With r2SCAN shifted to the HSE06 gap, we obtain for V$_{2}$KRbCs$_{2}$O$_{7}$ (C2/m, no. 12) an onset of direct absorption at 1 per μm of 5.26 eV, a theoretical onset above band gap of 0.12 eV, an onset of direct absorption at 10 per μm of 5.27 eV, a direct absorption at 589 nm of 0.00 per μm and an efficiency of an ideal solar cell 0.5 μm thick by direct absorption of 0.0 %. With r2SCAN+rVV10 shifted to the HSE06 gap, we obtain for TlAsO3 (P-31c) an onset of direct absorption at 1 per μm of 3.53 eV, a theoretical onset above band gap of 0.58 eV, an onset of direct absorption at 10 per μm of 4.17 eV, a direct absorption at 589 nm of 0.00 per μm and an efficiency of an ideal solar cell 0.5 μm thick by direct absorption of 0.9 %.